Computed values

1. CuAgMgSiSe2Te2 (No. 5): PBEsol average electron effective mass 0.10 mₑ
2. alpha-PbO2-type GeO2, applied [001]–[010] shear of +5.4%: r2SCAN E_strain 11.57 meV/atom, shear stress τ 7.486 GPa
3. Cr2TeSe2 (No. 71): r2SCAN magnetization M 1.2 Bohr magnetons per atom
4. WMo3Se4S4 (No. 156): HSE06 + spin-orbit coupling intrinsic Seebeck coefficient at 600 K -202 uV/K, intrinsic Seebeck coefficient at 900 K -133 uV/K